{"compound": "Ag1 Te2 Tm1", "space_group": "P-3m1", "method": "r²SCAN+rVV10", "remark": "without LO-TO splitting", "highest-frequency Γ mode without LO–TO splitting [1/cm]": 145}
{"compound": "As2 C3 N3 Zr8", "space_group": "P-3m1", "method": "DFT (r2SCAN)", "ω_p [eV]": 2.84, "RMS Fermi velocity [×10⁵ m/s]": 4.61, "product of electrical resistivity ρ and carrier mean free path λ [×10⁻¹⁶ Ω m²]": 29.3, "lowest free-carrier plasma energy [eV]": 1.44, "largest intraband plasma frequency [eV]": 3.33, "resistivity × MFP along the best axis [×10⁻¹⁶ Ω m²]": 21.6}
{"compound": "B2 S4 Sr1", "space_group": "I4/m", "method": "PET-MAD-S 1.6 (machine-learned potential)", "remark": "without LO-TO splitting", "highest-frequency Γ mode without LO–TO splitting [1/cm]": 802}
{"compound": "Hf1 O6 Sb2 Sr1", "space_group": "R3", "method": "mBEEF", "remark": "doubtful", "computed band gap [eV]": 3.95}
{"compound": "Ni1 Ti2 Zn3", "space_group": "P6/mmm", "method": "DFT (r2SCAN)", "EFG tensor eigenvalue V_zz for Ni [×10²¹ V/m²]": 4.30, "EFG asymmetry parameter η at the Ni site": 0.00, "absolute value of eQV_zz/h at the nickel nucleus [MHz]": 16.9, "frequency of the uppermost Ni NQR line [MHz]": 8.43, "EFG tensor eigenvalue V_zz for Zn [×10²¹ V/m²]": 6.32, "EFG asymmetry parameter η at the Zn site": 0.53}
{"compound": "Ba4 Mn3 O10", "space_group": "Cmce", "system": "(010) surface plane, BaO termination above Mn", "method": "r²SCAN+U", "energy of filled surface states above the top of the valence band [eV]": 0.11, "mean tensile surface stress (τ_11 + τ_22)/2 [N/m]": 0.9}
{"compound": "Ag1 F5 K1 Rb2", "space_group": "C2/m", "method": "hybrid DFT (HSE06)", "computed band gap [eV]": 1.95}
{"compound": "Co1 Rh3", "space_group": "P6_3/mmc", "method": "DFT (r2SCAN)", "orbital-resolved DOS at E_F for Co 3d (eV⁻¹ per Co atom)": 0.82, "orbital-resolved DOS at E_F for Rh 4d (eV⁻¹ per Rh atom)": 0.68}